UMn2 (space group Fd-3m) by r2SCAN → magnetic moment on the uranium atom -2.50 μB, magnetic moment on the manganese atom 3.00 μB